Computed values

PET-OMat-S (machine-learned potential) gives MgHgZn2Te4 (I-4) a unit cell volume of 519.2 Å³, a number of formula units Z of 2 and a volume per atom of 32.45 Å³.
rev-vdW-DF2 gives PbF4 (I4/mmm) a unit cell volume (10 atoms) of 150.3 Å³ and a volume per atom of 15.03 Å³.
r²SCAN predicts that AlSr<sub>2</sub>S<sub>3</sub> (P-31m, No. 162) has a unit cell volume of 316.8 Å³, a number of formula units Z of 2 and a volume per atom of 26.40 Å³.
r²SCAN predicts that Fe2Ga3Al5 (Cm) has a unit cell volume of 1494 Å³, a number of atoms in the cell of 100 and a volume per atom of 14.94 Å³.
GGA-PBEsol predicts that ZrRh2Ga (Fm-3m) has a unit cell volume (16 atoms) of 244.6 Å³.
GGA-PBE gives Se<sub>3</sub>MoO<sub>12</sub> (P4mm, No. 99) a unit cell volume (16 atoms) of 253.8 Å³ and a volume per atom of 15.86 Å³.
r²SCAN predicts that GaBe<sub>2</sub>CuTe<sub>4</sub> (I-4, No. 82) has a unit cell volume (Z = 2) of 397.3 Å³.
r²SCAN+rVV10 predicts that NaMg2PCl2 (R-3m) has a unit cell volume (hexagonal axes, 18 atoms) of 415.8 Å³.
r²SCAN gives PdCo<sub>4</sub>S<sub>5</sub> (P4<sub>2</sub>/mmc, No. 131) a unit cell volume of 359.2 Å³, a number of formula units Z of 2 and a volume per atom of 17.96 Å³.
PET-OMAD-S (machine-learned potential) predicts that LiFeP (P4/nmm) has a unit cell volume (6 atoms) of 77.37 Å³.
r²SCAN predicts that In<sub>4</sub>Ag<sub>2</sub>Sc (P4/mmm, No. 123) has a unit cell volume (Z = 1) of 154.3 Å³.
r²SCAN predicts that TlGeSbCl<sub>6</sub> (P312, No. 149) has a unit cell volume (9 atoms) of 288.4 Å³.
r²SCAN gives WZrC<sub>2</sub> (P6<sub>3</sub>/mmc, No. 194) a unit cell volume (16 atoms) of 184.6 Å³ and a volume per atom of 11.54 Å³.
r²SCAN predicts that UCrLi<sub>2</sub>Se<sub>4</sub> (P2/m, No. 10) has a unit cell volume (Z = 1) of 172.5 Å³.
MACE-MPA-0 (machine-learned potential) predicts that RuPt<sub>3</sub>Ge<sub>2</sub>Si<sub>2</sub> (Pm, No. 6) has a unit cell volume (Z = 1) of 124.7 Å³ and a volume per atom of 15.59 Å³.
r²SCAN+rVV10 gives TaSe (R-3m, No. 166) a unit cell volume (hexagonal axes) of 252.1 Å³ and a number of formula units Z of 6.
r²SCAN gives Mg<sub>11</sub>GeSe<sub>8</sub>S<sub>4</sub> (R-3m, No. 166) a unit cell volume (hexagonal axes) of 1424 Å³, a number of formula units Z of 3 and a volume per atom of 19.78 Å³.
r²SCAN+D4 gives ordered Hg<sub>0.5</sub>Zn<sub>0.5</sub>Te<sub>0.25</sub>S<sub>0.75</sub> (Cm, No. 8) a unit cell volume (16 atoms) of 390.1 Å³ and a volume per atom of 24.38 Å³.
r²SCAN predicts that Tl<sub>2</sub>SeBr<sub>6</sub> (I4/m, No. 87) has a unit cell volume of 571.5 Å³ and a number of formula units Z of 2.
revTPSS gives NbTaK<sub>2</sub>O<sub>6</sub> (P4mm, No. 99) a unit cell volume of 130.2 Å³ and a number of formula units Z of 1.
r²SCAN+rVV10 predicts that Pu<sub>2</sub>PaCs<sub>2</sub>Se<sub>6</sub> (C2/m, No. 12) has a unit cell volume (22 atoms) of 796.2 Å³.
WC gives AlPt<sub>3</sub> (Pm-3m, No. 221) a unit cell volume (4 atoms) of 58.69 Å³.
vdW-DF3-opt2 gives BaCuTeF (P4/nmm) a unit cell volume of 180.3 Å³ and a number of atoms in the cell of 8.
r²SCAN gives CsCl-type InRh (Pm-3m, No. 221) a unit cell volume (Z = 1) of 32.89 Å³ and a volume per atom of 16.45 Å³.